According to PBEsol, CsRbSn2O3 [R-3m] has a calculated band gap of 0.96 eV. At the r2SCAN level, orthorhombic ordered Mg0.4Cd0.2Zn0.4Se [Imm2, #44] shows a hole conductivity effective mass (directional harmonic mean) of 0.572 m_0. At the r2SCAN level, orthorhombic Sn4Al3Y2 [Cmce, #64] shows a hyperbolic bandwidth of 0.00 eV and a mean imaginary part of the interband dielectric function from 800 to 2500 nm of 57. According to r2SCAN, BaAuSn [Imm2] has a modulus of rigidity of 25.8 GPa, an E of 65.5 GPa, a Poisson's coefficient ν of 0.27, a D_calc of 8.53 g/cc, a hydrostatic bulk modulus of 46.1 GPa and a universal anisotropy index A^U of 0.38.